Computed values

r²SCAN+U predicts that Co1 O8 P2 V1 (space group P2$_1$/m) has a nearest neighbours (P–O) of 1.49 Å, a nearest neighbours (V–O) of 1.79 Å and a nearest neighbours (Co–O) of 1.98 Å.